Computed values

Q: What does r²SCAN give for Y2In3Sn in Pmm2?
A: The formation energy is -0.49 eV atom⁻¹.

Task: estimate the r²SCAN result for CaPdO3 in P6_322.
Answer: formation energy -1.64 eV atom⁻¹

Q: What does r²SCAN give for Cr2Fe3Rh4 in C2/m?
A: The formation energy is -0.04 eV atom⁻¹.

Task: estimate the MACE-MPA-0+D3(BJ) (machine-learned potential) result for SrCaSb4O8 in Cm.
Answer: formation energy -2.10 eV atom⁻¹

Q: What does MS0 give for beta-MoSi2?
A: The formation energy is -0.27 eV atom⁻¹.
Measurements on MoSi2 (I4/mmm) find a formation enthalpy of -131.9 kJ/mol, or -0.4557 eV/atom (298 K).

Task: estimate the r²SCAN result for MgNi6Sn6 in P6/mmm.
Answer: formation energy -0.13 eV atom⁻¹

Task: estimate the r²SCAN result for Ti2FeCoRh2Al2 in P-4m2.
Answer: formation energy -0.79 eV atom⁻¹

Q: What does r²SCAN give for Cs2TeO4 in I4/mmm?
A: The formation energy is -1.44 eV atom⁻¹.

Task: estimate the r²SCAN result for SrAg2Y in Fm-3m.
Answer: formation energy -0.21 eV atom⁻¹

Task: estimate the r²SCAN result for Pt3Zn in C2/m.
Answer: formation energy -0.32 eV atom⁻¹

Q: What does r2SCAN+U+rVV10 give for KCaMnBr6 in P-31c?
A: The formation energy is -1.56 eV atom⁻¹.

Task: estimate the r2SCAN+rVV10 result for Al2S3 in Cmc21.
Answer: formation energy -1.25 eV atom⁻¹
As measured, Al2S3 (P61) has a formation enthalpy of -172.9 kcal/mol (298 K, combustion microbomb calorimetry).

Task: estimate the GGA-PBEsol result for PtAlGe in F-43m.
Answer: formation energy -0.67 eV atom⁻¹

Q: What does r²SCAN give for NaMoO2(AsO4) in Pca2_1?
A: The formation energy is -1.84 eV atom⁻¹.

Task: estimate the r²SCAN result for ZrGeAs in P4/nmm.
Answer: formation energy -0.81 eV atom⁻¹

Task: estimate the r²SCAN result for Nb5Au4Si4 in I4/m.
Answer: formation energy -0.42 eV atom⁻¹

Q: What does r²SCAN give for AcRu2Si2 in I4/mmm?
A: The formation energy is -0.89 eV atom⁻¹.

Q: What does r2SCAN+U give for ZnCo2O4 in Imma (ISPIN = 1)?
A: The formation energy is -1.25 eV atom⁻¹.

Task: estimate the RPA@r2SCAN result for Sr2SiH8 in C2/m.
Answer: formation energy -0.27 eV atom⁻¹

Task: estimate the GGA-PBEsol result for La2Rh4Zn5In in Cmmm.
Answer: formation energy -0.49 eV atom⁻¹

Q: What does r²SCAN give for Pd3PtSi2 in Pmc21?
A: The formation energy is -0.66 eV atom⁻¹.

Q: What does vdW-DF-C09 give for CaGeP2 in I-42d (remark: doubtful: it includes the strain energy of another functional's geometry)?
A: The formation energy is -0.52 eV atom⁻¹.

Task: estimate the r2SCAN+rVV10 result for Ba2AgTe4 in P-4m2.
Answer: formation energy -1.23 eV atom⁻¹

Task: estimate the revTPSS result for Cs4CdZnSn2 in C2/m (remark: doubtful: it includes the strain energy of another functional's geometry).
Answer: formation energy -0.17 eV atom⁻¹